{"compound": "ZrAs", "space_group": "Fm-3m", "method": "r2SCAN meta-GGA", "density [g/cm³]": 6.79, "energy above competing phases [meV/atom]": 67, "states at Fermi level [per eV per atom]": 0.51}